First-principles data

formula; space group; case; functional; remark; result
monoclinic Au3Sn4; C2/m; -; DFT (r2SCAN); -; "nearest neighbours (Au–Sn) 2.77 Å; nearest neighbours (Au–Au) 2.82 Å"
monoclinic Rb2SiTeSeS; C2/m; -; r²SCAN+rVV10; -; "field gradient Vzz (S) -12.8 ×10²¹ V/m²; field gradient's asymmetry (S) 0.55; quadrupole coupling size (S) 21.4 MHz; highest NQR line (S) 11.2 MHz"
orthorhombic PbLa3VO8; Cmcm; at a temperature of 300 K; DFT (r2SCAN); -; "cubic forces at classical thermal displacements percent of harmonic 16; four phonon percent of heat carrying phonons scattering 11; tunnelling percent of conductivity 17"
orthorhombic Y2PtP; Amm2; -; PET-OMat-S (machine-learned potential); -; "shear modulus (Hill average) 44.22 GPa; Young's modulus (Hill average) 115.5 GPa; Poisson's ratio (Hill average) 0.306; longitudinal speed of sound in a polycrystal 4.523 km/s; transverse speed of sound in a polycrystal 2.393 km/s; elastic Debye temperature 285.4 K"
Ag6S2Se; I4/mmm; -; PET-OMat-S (machine-learned potential); -; volume 20.9 Å³ per atom
a-Tb0.6Sc0.4O1.5/4H-SiC heterojunction; -; -; r²SCAN with hybrid band edges; "a learned potential made the glass; this method failed a lab check: barrier for electrons; 4f levels left out"; electron barrier 0.234 eV
Fm-3m SrSe(100) on I-42m Cu2CdSnTe4(001); -; -; r²SCAN+rVV10; -; "work of separation 0.548 J/m²; shortest distance across 2.41 Å; interface dipole -0.996 eV"
MgRu5Si4; P4/mmm; -; DFT (r2SCAN); -; "interband ε2 (0.5 eV) 42; interband ε2 (0.75 eV) 27; interband ε2 (1 eV) 20; interband ε2 (1.25 eV) 9.3; interband ε2 (1.5 eV) 8.6; interband ε2 (2 eV) 9.0"